First-principles data

[HSE06] SrEuNiWO6 in F-43m: calculated least direct gap = 1.91 eV, calculated band gap with spin-orbit coupling = 1.64 eV
[r2SCAN+U] Bi2FeGaO6 in P21/c: calculated least direct gap = 2.21 eV, calculated band gap with spin-orbit coupling = 2.04 eV
[HSE06] BiSbTe in Pnma: calculated least direct gap = 0.08 eV, calculated band gap with spin-orbit coupling = 0.00 eV
[HSE06] CsPuBr2Cl6 in P-1: calculated least direct gap = 1.66 eV
[r2SCAN+U] TlMnCl3 in Pnma: calculated least direct gap = 4.59 eV, calculated band gap with spin-orbit coupling = 4.24 eV
[HSE06] NbSi4N7 in F-43m: calculated least direct gap = 2.35 eV
[r2SCAN+U] ScInCrF6 in C2: calculated least direct gap = 2.49 eV
[GW (G0W0@r2SCAN)] Li3BiO4 in P42/mnm: calculated least direct gap = 3.44 eV, quasiparticle weight at valence top = 0.73, quasiparticle weight at conduction bottom = 0.78, calculated band gap with spin-orbit coupling = 3.20 eV, calculated least direct gap with spin-orbit coupling = 3.47 eV
[HSE06] RuSn in P213: calculated least direct gap = 0.54 eV, calculated band gap with spin-orbit coupling = 0.34 eV
[HSE06] Tl2InSbBr6 in R3: calculated least direct gap = 2.46 eV, calculated band gap with spin-orbit coupling = 2.09 eV, calculated least direct gap with spin-orbit coupling = 2.13 eV
[GW (G0W0@r2SCAN)] MgCoP2O7 in C2: calculated least direct gap = 5.16 eV, calculated band gap with spin-orbit coupling = 5.14 eV, quasiparticle weight at valence top = 0.73, quasiparticle weight at conduction bottom = 0.71
[HSE06] Ca2PtO4 in Cmmm: calculated least direct gap = 3.48 eV, calculated band gap with spin-orbit coupling = 3.20 eV, density = 5.60 g/cm³, energy above competing phases = -17 meV/atom